When CsKSb2O4 [C2] is calculated with DFT (PBEsol) (remark: doubtful: it relaxed to a cell whose proportions differ from the given one's by over 8%), the CBM effective mass is 0.81 m₀.

When BaAl$_{4}$O$_{7}$ [Pnma, orthorhombic] is calculated with r2SCAN meta-GGA, the CBM effective mass is 0.43 m₀.

We ran DFT (PBEsol) on Lu$_{2}$S$_{2}$Se [Immm, orthorhombic] and found that its CBM effective mass is 0.35 m₀.

When Ba$_{2}$AgO$_{2}$F [R$\bar{3}$m, rhombohedral] is calculated with optB86b-vdW, the CBM effective mass is 0.97 m₀.

We ran HSE06+D3(BJ) on C$_{26}$H$_{12}$Se$_{8}$ [P$\bar{1}$, triclinic] (on the lattice of C26H12S8) and found that its CBM effective mass is 2.55 m₀.

We ran r²SCAN+U on CaUTaO$_{6}$ [P$\bar{3}$1c, trigonal] and found that its CBM effective mass is 6.30 m₀.

We ran r2SCAN meta-GGA on ScSb$_{2}$SeS$_{3}$Br [Cm, monoclinic] (remark: doubtful) and found that its CBM effective mass is 0.42 m₀.

We ran r2SCAN meta-GGA on KY(SO$_{4}$)$_{2}$ [R$\bar{3}$, rhombohedral] and found that its CBM effective mass is 6.90 m₀.

When YTeH [P$\bar{6}$m2, hexagonal] is calculated with MS-PBEl (remark: doubtful), the CBM effective mass is 0.35 m₀.

When YLuTa$_{2}$S$_{8}$ [P2/m, monoclinic] (1 + 1 superlattice) is calculated with BEEF-vdW, the CBM effective mass is 0.39 m₀.

When Na$_{4}$TaNb$_{3}$N$_{8}$ [R$\bar{3}$m, rhombohedral] is calculated with r2SCAN meta-GGA, the CBM effective mass is 0.74 m₀.

When FrAsSe3 [P21] is calculated with r²SCAN+rVV10, the CBM effective mass is 0.79 m₀.